crystal & space group & method & unit cell volume (Z = 4) [Å³] \\
\hline
cubic LiTeF$_6$ & No. 225 & r²SCAN & 500.2 \\